First-principles data

Sc5Co4Ag (P4/mmm) | r²SCAN | density of states at the Fermi energy 0.36 per eV per atom
Pd8AgAs2 (Cm, no. 8) | r²SCAN | density of states at the Fermi energy 0.43 per eV per atom